Computed values

[r2SCAN shifted to the HSE06 gap] BiAl2BO6 (C2/c): refractive index at 589 nm (nearly perpendicular to the bc plane) = 1.91, refractive index at 589 nm (along b) = 1.96, refractive index at 589 nm (at 4° from c) = 1.99
[r2SCAN meta-GGA] Tb2Rh3Sn5(010) (Cmc21), top layer Sn, then Rh and Sn: work function = 4.5 eV